Simulation summary

Crystal	Space group	System	Method	Remark	Result	lab value
ZrZnSb2	P4/mmm	-	DFT-HSE06	-	computed band gap in the presence of spin-orbit coupling 0.00 eV	-
NaOH	P21/m	(1 1 0)-oriented surface, top layer H, then NaO	r2SCAN+rVV10	-	surface energy σ 0.30 J m⁻²	-
Cr(NH3)2F3	C2/m	-	r2SCAN+U+rVV10	-	E_above_hull 3 meV atom⁻¹; ρ 2.45 g cm⁻³	-
NiSi2	Fm-3m	under +6.75% shear between [110] and [001]	DFT (LDA)	-	computed band gap E_g 0.00 eV	-
SrMg2Sb2(0001) [P-3m1] with an InGaN2(100) [Pmc21] [wurtzite (11-20)] overlayer	-	-	r2SCAN+rVV10	-	interface separation energy 1.79 J m⁻²; shortest film–substrate distance 1.99 Å; interfacial dipole 0.84 eV	-
AlAs	F-43m	Te migration by the vacancy mechanism, zinc-blende, on As's site, paired with a vacancy of As, charge +2	DFT-r2SCAN	The guest and the vacancy have formal charges of one sign, so they may repel, and be kept together only by the definition	migration barrier for 3D diffusion 2.79 eV; energy of the highest saddle point for an impurity jump 2.42 eV	-
Sn5Ge6Si5	P1	V_Sn (q = 0) defect (site 1 of 5), relative to the pure elements, supercell of 32 atoms	DFT-PBEsol	doubtful	defect formation enthalpy ΔH_f 2.07 eV	-
SnNb2O7	Cc	-	r2SCAN+rVV10	-	ρ 5.77 g cm⁻³; signed distance to the hull of all other phases (positive above) 107 meV atom⁻¹; cohesive energy per atom 6.23 eV per atom	-
KCrO2	R-3m	-	r2SCAN+U	-	bulk modulus K 129 GPa	-
Sc2V2Ge2N	I4/mmm	-	DFT-r2SCAN	-	Sc 3d orbital occupancy per atom 1.8; centre of gravity of the occupied Sc 3d states with respect to the Fermi energy -2.36 eV; V 3d orbital occupancy per atom 3.7; centre of gravity of the occupied V 3d states with respect to the Fermi energy -2.25 eV; Ge 4s orbital occupancy per atom 1.4; centre of gravity of the occupied Ge 4s states with respect to the Fermi energy -9.09 eV	-
MoRuGe	P-6m2	-	PET-MAD-S 1.6 (machine-learned potential)	-	ΔE_f -0.08 eV per atom	-
P63/mmc Zr(0001) on P63mc CdS(0001)A	-	-	r2SCAN+rVV10 with HSE06 band edges	this method failed a lab check: a barrier's change between two metals on one substrate	electron Schottky barrier -0.0150 eV; hole Schottky barrier 2.21 eV	-
Ag2AlGaS3Te	P1	-	DFT-r2SCAN	doubtful	hole eff. mass (directional harmonic avg.) 0.477 m₀	-
ZrMo3N4	Pm-3m	-	DFT-PBEsol	-	bulk modulus K 332 GPa	-
ZnFeSnO4	Imma	-	r2SCAN+U	-	bulk modulus K 159 GPa	-
Sr3InSn3	C2/m	-	DFT-r2SCAN	-	single-crystal elastic constant C46 -8.1 GPa	-
Sc8Te4Se3S	R-3m	-	DFT-r2SCAN	-	reflectivity for light of wavelength 450 nm 22 %; reflectivity for light of wavelength 550 nm 32 %; reflectivity for light of wavelength 633 nm 40 %; reflectivity for light of wavelength 650 nm 42 %	-
MnSbSe2Cl	C2/m	-	r2SCAN+rVV10	-	Cl quadrupolar coupling constant C_Q (absolute value) 12.0 MHz; highest pure quadrupole resonance frequency of chlorine 6.56 MHz	-
Bi6MoO12	R-3	-	DFT-r2SCAN	-	computed band gap E_g 2.02 eV	-
beta-Hf2O(PO4)2	-	-	DFT-r2SCAN	-	m_e* along b 1.1 m₀; m_e*[100] 1.3 m₀	-
amorphous Sb35Te30Se35	-	-	r2SCAN+rVV10	a learned potential made the glass	mass density 5.49 g cm⁻³	-
amorphous Si17Te70Se13	-	-	r2SCAN+rVV10	a learned potential made the glass; this method failed its lab check; its conductivities tend to be low	thermal conductivity at 600 K from Allen-Feldman theory 0.119 W/mK	-
MoCo3Si4	R3	ε_biax = -1.5% in the (10-10) plane	DFT-PBEsol	-	mean atomic volume 11.5 Å^3/atom	-
AuGe3Te4	Amm2	-	r2SCAN+rVV10	-	bare conduction-electron plasma energy E_p 4.90 eV; minimum unscreened plasma energy over polarizations 4.54 eV; energy of the lowest plasmon mode 16.81 eV; plasmonic figure of merit −ε′/ε″ at 633 nm 0.48; opaque-surface solar absorptance α_sol 26 %; visible light transmittance of a 10 nm film 11 %	-
Ba2BiInSe5	Cmc21	-	HSE06 + spin-orbit coupling	-	Seebeck coefficient at zero doping and T = 900 K -188 μV/K	-
Cs2CoSiO4	Cmc21	-	r2SCAN+U	-	electron effective mass 3.70 m₀	-
moissanite-6H (SiC)	-	P_C defect, Wyck. 2b, frac. coords. 1/3 2/3 0.71	r2SCAN with HSE06 band edges	further charges may be stable	E(1+/0) - E_VBM 2.83 eV; E_CBM - E(1+/0) 0.08 eV	SiC (6H, P63mc): defect level below the conduction band 0.135 eV (for P, donor), defect level below the conduction band 80 meV (for P, donor, shallowest level)
Sc4RhPd3	P4/mmm	-	DFT-r2SCAN	-	mean Sc Bader volume 10.7 Å^3; mean Rh Bader volume 24.2 Å^3; mean Pd Bader volume 24.4 Å^3	-
Sr2ZrO4	Pbam	Fe on Zr's site	r2SCAN with HSE06 band edges	further charges may be stable	zero-phonon line for electron capture in charge state 0 3.08 eV; reorganisation energy λ for electron capture by a centre of charge 0 1.25 eV; mean phonon energy of the q → q − 1 electron-capture transition with q = 0 75 meV; E_em (radiative e⁻ capture, initial charge 0) 1.83 eV; PL band width W(300 K) for electron capture by the 0 state 0.76 eV	-
La2Rh4GaGe3	P-4m2	-	DFT-r2SCAN	-	ε′(633 nm) -0.36; imaginary relative permittivity (2nk) at 633 nm 14	-
BiTiNbO6	P1	-	DFT-r2SCAN	-	powder SHG coefficient 2.84 pm/V; maximum SHG coefficient d for parallel pump and harmonic polarizations 5.94 pm/V; nonlinear optical Miller delta δ_M 0.032 pm/V	-
YNb0.25Ta0.75O4	C2/c	random alloy	DFT-r2SCAN	-	alloy formation energy relative to the end members 0.2 meV atom⁻¹; enthalpic interaction parameter 0.007 eV per shared site; ρ 7.03 g cm⁻³; volume in excess of the Vegard's law prediction 0.0 %	-